Simulation summary

InNbO4 (P2/c), -2% biaxial strain in the (001) plane / HSE06 / distance from oxygen to the furthest atom in its first coordination sphere 2.119 Å / strain perpendicular to the (001) plane 1.863 %
Sr2ZrIrO6 (C2/m), at 2 GPa / r2SCAN / distance from oxygen to the furthest atom in its first coordination sphere 2.063 Å / relative change in volume ΔV/V0 -1.084 %